Computed values

According to r2SCAN, the (001) surface of monoclinic Hf17Ge18 (space group P21) (slab: large) has an adsorption energy of N by r2SCAN of -1.25 eV.